Task: estimate the r²SCAN + SOC result for holes in CaGaSbO5 (space group C2/c).
Answer: Seebeck coefficient at 900 K (doping 1e+18 per cm³) 798 μV/K, Seebeck coefficient at 900 K (doping 1e+19 per cm³) 600 μV/K, Seebeck coefficient at 900 K (doping 1e+20 per cm³) 402 μV/K and Seebeck coefficient at 900 K (doping 1e+21 per cm³) 206 μV/K

Task: estimate the HSE06 + SOC result for electrons as charge carriers in CuAu-ordered CuAlSe2.
Answer: Seebeck coefficient at 900 K (doping 1e+18 per cm³) -456 μV/K, Seebeck coefficient at 900 K (doping 1e+19 per cm³) -264 μV/K and Seebeck coefficient at 900 K (doping 1e+20 per cm³) -120 μV/K

Task: estimate the HSE06 + SOC result for free holes in C1 Mg1 N2 (space group No. 194).
Answer: Seebeck coefficient at 900 K (doping 1e+18 per cm³) 789 μV/K, Seebeck coefficient at 900 K (doping 1e+19 per cm³) 591 μV/K, Seebeck coefficient at 900 K (doping 1e+20 per cm³) 393 μV/K and Seebeck coefficient at 900 K (doping 1e+21 per cm³) 203 μV/K

Q: What does r²SCAN + SOC give for free holes in gamma-Ca2SiO4?
A: The Seebeck coefficient at 900 K (doping 1e+18 per cm³) is 819 μV/K, the Seebeck coefficient at 900 K (doping 1e+19 per cm³) is 621 μV/K, the Seebeck coefficient at 900 K (doping 1e+20 per cm³) is 422 μV/K and the Seebeck coefficient at 900 K (doping 1e+21 per cm³) is 226 μV/K.